{"compound": "WIr3/6H-SiC(000-1) interface", "method": "r²SCAN", "specific interface energy γi [J/m²]": 1.26}
{"compound": "tetragonal NaAcOTe", "space_group": "No. 129", "method": "r2SCAN+rVV10", "modulus of rigidity (G) [GPa]": 30, "Young's modulus [GPa]": 75}
{"compound": "tetragonal TbCr2Si2", "space_group": "No. 139", "method": "r²SCAN", "shortest Si–Si bond length [angstrom]": 2.39, "minimum Cr–Si interatomic distance [angstrom]": 2.48, "minimum Tb–Si interatomic distance [angstrom]": 3.06}
{"compound": "triclinic La3Y13O24", "space_group": "No. 1", "method": "r²SCAN", "energy above the convex hull [meV atom⁻¹]": 16, "E_coh per atom [eV/atom]": 7.16, "density [g/cm^3]": 5.22}
{"compound": "β-Mn-type Mo3Al2C", "method": "HSE06", "calculated VBM–CBM gap [eV]": 0.00, "experiment": "band gap = 0 eV (β-Mn type, a metal, no gap)"}
{"compound": "monoclinic Na3Y2ScTe6", "space_group": "No. 12", "method": "r2SCAN+rVV10", "calculated lowest direct bandgap [eV]": 1.92, "calculated fundamental gap including spin–orbit effects [eV]": 0.99}
{"compound": "1T-zirconium ditelluride", "space_group": "No. 164", "system": "uniaxial [11-20] strain of +2%", "method": "rVV10", "lowest zone-centre optic mode frequency (negative when imaginary) [1/cm]": 96.53}
{"compound": "BeCd2SeTe2", "space_group": "Imm2", "method": "r²SCAN", "conduction-band effective mass [m₀]": 0.14}
{"compound": "TaPd8Al2", "space_group": "C2/m", "method": "r²SCAN", "ωp [eV]": 3.54, "Fermi-surface rms average of vF [×10⁵ m/s]": 3.89, "product of electrical resistivity ρ and carrier mean free path λ [×10⁻¹⁶ Ω m²]": 17.1, "minimum plasma frequency [eV]": 3.01, "ωp,max [eV]": 3.79, "ρλ product along the best axis [×10⁻¹⁶ Ω m²]": 15.0}
{"compound": "trigonal KAgPtF6", "space_group": "No. 163", "method": "r²SCAN", "electric field gradient (EFG) Vzz at fluorine nuclei [×10²¹ V/m²]": 21.8, "quadrupole asymmetry parameter for fluorine": 0.07}
{"compound": "trigonal Ba2(OH)2ICl", "space_group": "No. 156", "method": "r2SCAN shifted to the HSE06 gap", "photon energy at which the direct absorption coefficient reaches 1 μm⁻¹ [eV]": 5.56, "calculated energy difference ΔE (absorption onset minus band gap) [eV]": 0.86, "photon energy at which the direct absorption coefficient reaches 10 μm⁻¹ [eV]": 5.71, "α_dir(589 nm) [per μm]": 0.00, "ideal solar cell efficiency η (thickness L = 0.5 μm, direct absorption) [%]": 0.0}
{"compound": "triclinic B2N2Se", "space_group": "No. 1", "method": "r²SCAN", "density [g/cm^3]": 2.34, "decomposition energy ΔEd (compound minus competing phases) [meV atom⁻¹]": 23, "E_coh per atom [eV/atom]": 5.98}